Formula & Symmetry & Functional & Result & lab value \\
\hline
PbCdF$_{4}$ & R$\bar{3}$m, rhombohedral & HSE06@PBE & theoretical E$_{g}$^dir 5.355 eV & - \\
MgZnS2 & Pna21 & r²SCAN+rVV10 & volume 21 A^3/atom & - \\
BiCuOSe & P4/nmm & DFT (r2SCAN) & volume 17 A^3/atom & - \\
TaRhCo$_{2}$ & P4/mmm, tetragonal & DFT (r2SCAN) & lowest optical-branch frequency at the BZ center (negative for an imaginary mode) 138.8 1/cm & - \\
MgSiO$_{3}$ (magnesium metasilicate) & Cc, monoclinic & DFT (r2SCAN) & ΔH$_{f}$ -2.9 eV/atom & MgSiO3 (phase not stated): formation enthalpy -369.89 kcal/mol (298.15 K) \\
Li2MgCl4 & Pc & DFT (r2SCAN) & D$_{calc}$ 1.77 g/cm^3; energy above the convex hull of competing phases 51 meV/atom & - \\
Cu$_{3}$MoO$_{6}$ & P1, triclinic & DFT (r2SCAN) & ΔH$_{f}$ -1.2 eV/atom & - \\
KSnP & P6$_{3}$mc, hexagonal & r²SCAN+rVV10 & ΔH$_{f}$ -0.5 eV/atom & - \\